Calculated properties

Within DFT (r2SCAN), Mg2YAg (space group F-43m) is found to have a cell volume of 355.9 Å³ and a number of formula units Z of 4.

kagome LuMn6Sn6 (space group P6/mmm) was studied in DFT-PBE, where its cell volume V (Z = 1) equals 229.2 Å³.

Within DFT (r2SCAN), Sr4N2BrI (space group R-3m) is found to have a unit cell volume (hexagonal axes) of 618.7 Å³ and a number of formula units Z of 3.

Within DFT-PBEsol, Y12AlSn3 (space group P4/mmm) is found to have a unit-cell volume (16 atoms) of 426.4 Å³.

Within DFT (LDA), VBiC2 (space group P6_3mc) is found to have a volume of the unit cell of 132.9 Å³ and a number of atoms in the cell of 8.

Within PET-OMAD-S (machine-learned potential), PtSi (platinum silicide) (space group F-43m) is found to have a volume of the unit cell (Z = 4) of 154.7 Å³.

Within PET-OMAD-S (machine-learned potential), ordered Hf1.5Ti1.5Al0.25In0.75 (space group Fmm2) is found to have a volume of the conventional unit cell of 1225 Å³, a number of atoms in the cell of 64 and a volume per atom of 19.14 Å³.

Ti2WHfSi4 (space group Pm) was studied in PET-OMat-S (machine-learned potential), where its unit cell volume (Z = 1) equals 121.9 Å³.